Sn7C (Amm2)
functional: HSE06
lowest zone-center optical phonon frequency (negative if imaginary): 26.59 cm⁻¹

Au3Ag3Sn2 (P-6m2)
functional: r2SCAN
E_f: -0.01 eV atom⁻¹

Ba3InP (C2/m)
functional: r2SCAN+rVV10
net magnetic moment μ: 0.06 μ_B/atom

CuGaRhO4 (P4122)
functional: r2SCAN
net magnetization: 0.16 T
degree of spin polarisation at the Fermi energy: -100 %

CaMg14Hf (P4/mmm)
functional: r2SCAN
imaginary part of the dielectric constant due to interband transitions at 0.5 eV: 115
imaginary part of the dielectric constant due to interband transitions at 0.75 eV: 85
imaginary part of the dielectric constant due to interband transitions at 1 eV: 65
imaginary part of the dielectric constant due to interband transitions at 1.25 eV: 45
imaginary part of the dielectric constant due to interband transitions at 1.5 eV: 36
imaginary part of the dielectric constant due to interband transitions at 2 eV: 18

CsSmGeS4 (P212121)
functional: r2SCAN+rVV10
remark: 4f levels left out
calculated smallest valence-to-conduction band separation at the same k-point: 2.92 eV

Rb2YP2S7 (C2)
functional: r2SCAN+rVV10
mean Rb Bader volume: 28.1 Å^3
mean Y Bader volume: 14.9 Å^3
mean P Bader volume: 10.1 Å^3
mean S Bader volume: 30.7 Å^3

PdPt2Ag6 (C2/m)
functional: r2SCAN
Fermi-level DOS projected onto Pd 4d orbitals (per eV per Pd atom): 0.22
Fermi-level DOS projected onto Pt 5d orbitals (per eV per Pt atom): 0.59
Fermi-level DOS projected onto Ag 4d orbitals (per eV per Ag atom): 0.047

CoGeTe (Pbca)
functional: r2SCAN
E_f: -0.12 eV atom⁻¹

C9H7N5 (P-1), under 3 GPa pressure
functional: r2SCAN+D3(BJ)-ATM
electron effective mass m*: 2.48 m_0

ZrHSeBr (R3m)
functional: r2SCAN+rVV10
average QTAIM charge of Zr: 2.01 e
average QTAIM charge of H: -0.55 e
average QTAIM charge of Se: -0.87 e
average QTAIM charge of Br: -0.59 e

double perovskite Ba2LaIrO6 (R-3)
functional: r2SCAN
d ln μ/d ln V of the magnetic moment μ: 0.09
bulk modulus (K): 133 GPa

Cs2InTiCl6 (Immm)
functional: r2SCAN+U+rVV10 shifted to the HSE06 gap
absorption coefficient at 589 nm from direct transitions: 0.00 per μm
ideal solar cell efficiency for a 0.5 μm thick absorber with direct absorption only: 9.6 %

Nb2CuC (P63/mmc)
functional: PBEsol
mass density: 7.93 g cm⁻³
E_hull (compound itself excluded from the hull): 178 meV/atom
total density of states (TDOS) at EF: 0.74 per eV per atom

tetragonal BiOI (P4/nmm), at 300 K
functional: r2SCAN+rVV10
phonon thermal conductivity in the a direction inside one 100 nm grain: 2.9 W/mK
κL along b in a single 100 nm grain: 2.9 W/mK
c-axis κph within one 100 nm crystallite: 0.39 W/mK

Co4Ni4Pd (I4/mmm)
functional: r2SCAN
shear elastic modulus: 97 GPa
tensile modulus: 252 GPa

CdAgBi (P63mc), at the lattice parameters of SrAgBi
functional: mBEEF
density of electronic states g(E) within roughly 0.2 eV on either side of the Fermi level: 0.239 states/eV per atom

ordered IrSn0.5Ge0.5 (P21/c)
functional: r2SCAN
mean Ir Bader volume: 19.7 Å^3
mean Sn Bader volume: 16.8 Å^3
mean Ge Bader volume: 12.6 Å^3

cadmium diphosphide (Pna21), neutral phosphorus monovacancy (V_P), 4a position, fractional coordinates 0.01, 0.73, 0.15, phosphorus-rich environment
functional: r2SCAN
unrelaxed defect formation energy: 2.68 eV
ΔM_tot: 1 μ_B

CrRh2Al8 (Immm)
functional: r2SCAN
calculated energy band gap: 0.00 eV

TiRuAs (P-62m)
functional: PET-OMat-S (machine-learned potential)
E_f: -0.68 eV atom⁻¹

Ca2AgAl7 (P-4m2)
functional: r2SCAN
lightness (L*): 82
redness (a*): 0.00
b* (CIELAB color): -4
chroma (C*ab): 4

zinc aluminate spinel (Fd-3m), lithium on the zinc site (Li_Zn)
functional: r2SCAN with HSE06 band edges
remark: further charges may be stable
zero-phonon line for electron capture in charge state 0: 4.78 eV
structural relaxation energy after a defect of charge 0 captures an electron: 1.39 eV
average vibrational quantum for electron capture by a centre of charge 0: 74 meV
lower limit on the Huang–Rhys factor for electron capture by a center of charge 0: 18.8
classical barrier for nonradiative electron capture in the 0 charge state: 2.05 eV
vertical emission energy for radiative electron capture by the 0 state: 3.38 eV

RuAsP (Pmn21), holes
functional: r2SCAN+SOC
remark: The undoped crystal's own electrons and holes change the coefficient by 10 μV/K or more up to 10¹⁹ per cm³ at 600 K and up to 10²⁰ at 900 K, and the second set's often at heavier doping and lower temperature too. Those values hang on the gap, and on giving electrons and holes the same relaxation time. r2SCAN usually makes a gap too narrow. HSE06 gives these bands a gap of 0.95 eV
Seebeck coefficient α for a doping density of 1e+18/cm³ at 600 K: 196 μV K⁻¹
Seebeck coefficient α for a doping density of 1e+19/cm³ at 600 K: 457 μV K⁻¹
Seebeck coefficient α for a doping density of 1e+20/cm³ at 600 K: 290 μV K⁻¹
Seebeck coefficient α for a doping density of 1e+21/cm³ at 600 K: 139 μV K⁻¹

tin monoxide (Pbcm)
functional: HSE06
calculated energy band gap: 2.31 eV
experiment: SnO (P4/nmm): band gap = 0.7 eV (indirect, approximate)

Ti4RuZn3 (P4/mmm)
functional: r2SCAN
imaginary part of the dielectric constant due to interband transitions at 3 eV: 16
imaginary part of the dielectric constant due to interband transitions at 5 eV: 6.6

Hf3Ru4Sb (R-3m), antimony-121 Mössbauer spectra
functional: r2SCAN
isomer shift (IS) at the Sb site relative to InSb: 3.20 mm/s
quadrupolar coupling constant at the Sb nucleus: 0.38 mm/s
Vzz at the Sb nucleus: -0.86 ×10²¹ V/m²
ηQ(Sb): 0.00

VRh2Pt4 (C2/m)
functional: r2SCAN
shear elastic modulus: 114 GPa
tensile modulus: 299 GPa
Poisson ratio (ν): 0.31
mass density: 17 g cm⁻³
bulk modulus (K): 258 GPa
elastic anisotropy index Aᵁ: 0.45

BaSrTi2O6(100) [I4mm] [perovskite (110)] with a GaAs(110) [F-43m] overlayer
functional: r2SCAN+rVV10 with HSE06 band edges
band offset VBM(GaAs) − VBM(BaSrTi2O6): 3.03 eV
band offset CBM(GaAs) − CBM(BaSrTi2O6): 1.04 eV

Cu2HgSiTe2S2 (C2), self-trapped hole
functional: r2SCAN
remark: no self-trapped carrier was found
polaron stabilization energy: 0.00 eV

CaPd5Sb3 (Cmcm)
functional: r2SCAN
lightness (L*): 79
redness (a*): 0.00
b* (CIELAB color): 10
chroma (C*ab): 10

MgB2C2 (Pnnm)
functional: r2SCAN
vib. free energy (50 K): 124 meV/atom
vib. free energy (100 K): 123 meV/atom
vib. free energy (200 K): 120 meV/atom
vib. free energy (298 K): 113 meV/atom
vib. free energy (600 K): 68 meV/atom
vib. free energy (1000 K): -40 meV/atom